CoGaAlO4 in P41, at 300 K / r2SCAN+U / lattice thermal conductivity (k_L) 27 W/m-K / lattice thermal conductivity without isotope scattering 28 W/m-K / κ_ph with boundary scattering for 100 nm grains 9.6 W/m-K / lattice contribution to the thermal diffusivity 9.1 mm²/s / constant-volume volumetric heat capacity ρc_v 3.03 MJ/(m³ K) / heat-capacity-weighted anharmonic phonon linewidth as a percentage of frequency 0.90